LiTlNpCl5 (C2/c) by r2SCAN+rVV10 => magnetic moment 0.00 μB per formula unit
C8H8Cu3Na2O16 (P-1) by r2SCAN+U+rVV10 => magnetic moment 1.00 μB per formula unit
CrNi2Sn (Pm-3m) by r2SCAN (remark: not the ground state) => magnetic moment 2.78 μB per formula unit
Zr5NiSb3 (P6_3/mcm) by r2SCAN => magnetic moment 0.00 μB per formula unit
FrOsF6 (R-3) by r2SCAN (remark: other calculations of this phase find no net moment) => magnetic moment 3.00 μB per formula unit
CuTi2O2(PO4)2 (P2_1/c) by r2SCAN+U (remark: the magnetic order is undecided) => magnetic moment 1.00 μB per formula unit
PdNiAg2 (Pmmm) by PBE => magnetic moment 0.45 μB per formula unit
MoCl4 (Immm) by r2SCAN+rVV10 => magnetic moment 1.0 μB per formula unit